DFT results

r2SCAN+rVV10 run on monoclinic WRh3As5 in P21/m, no. 11 finished: net moment = 0.00 μB/formula unit
PBEsol run on trigonal Nb2Co8NiGa in P3m1, no. 156 (remark: another spin order may be lower) finished: net moment = 3.65 μB/formula unit
r2SCAN run on orthorhombic Ni3CuAlSi3 in Pmm2, no. 25 finished: net moment = 0.00 μB/formula unit
r2SCAN run on monoclinic In2AlN2 in Pm, no. 6 finished: net moment = 0.00 μB/formula unit
HSE06 run on tetragonal Sr2AlSbO6 in I4/m, no. 87 finished: net moment = 0.00 μB/formula unit
r2SCAN run on tetragonal Co4Ga in I4/m, no. 87 finished: net moment = 6.71 μB/formula unit
PBE run on orthorhombic WOsFeB2 in Pnnm, no. 58 finished: net moment = 0.00 μB/formula unit
r2SCAN+rVV10 run on V2O5 in P4/n finished: net moment = 0.00 μB/formula unit
PBEsol run on monoclinic HfZr2Cr2N5 in C2/m, no. 12 (remark: another spin order may be lower) finished: net moment = 4.57 μB/formula unit
r2SCAN run on tetrataenite (FeNi) finished: net moment = 3.53 μB/formula unit
optPBE-vdW run on monoclinic MnAu2 in C2/m, no. 12 finished: net moment = 0.00 μB/formula unit
r2SCAN run on hexagonal GdCo3Ni2 in P6/mmm, no. 191 finished: net moment = 1.42 μB/formula unit
PBEsol+SOC run on A-Ce2O3 (remark: other calculations of this phase find no net moment) finished: net moment = 1.94 μB/formula unit
PBEsol run on trigonal LiAl3Ti2O9 in P-3, no. 147 finished: net moment = 0.00 μB/formula unit
r2SCAN run on orthorhombic RaEuTa2O7 in Immm, no. 71 finished: net moment = 0.00 μB/formula unit
HSE06 run on monoclinic Na3SbO4 in P2/c, no. 13 finished: net moment = 0.00 μB/formula unit
r2SCAN run on hexagonal CaFe3B2 in P6/mmm, no. 191 finished: net moment = 0.00 μB/formula unit
r2SCAN+rVV10 run on Na2AcPuSe4 in P2/m finished: net moment = 5.00 μB/formula unit
HSE06 run on tetragonal CoPd2Zn in P4mm, no. 99 (remark: another spin order may be lower) finished: net moment = 2.43 μB/formula unit
r2SCAN+D4 run on monoclinic SbOF in P21/c, no. 14 finished: net moment = 0.00 μB/formula unit
r2SCAN run on hexagonal FrCsSe2 in P63/mmc, no. 194 finished: net moment = 0.00 μB/formula unit
r2SCAN run on Co5S6 in R-3 finished: net moment = 1.00 μB/formula unit
r2SCAN run on Mg4Ru2O9 in P-3c1 finished: net moment = 0.00 μB/formula unit
r2SCAN run on Fe6CoPt12 in R-3 finished: net moment = 26.44 μB/formula unit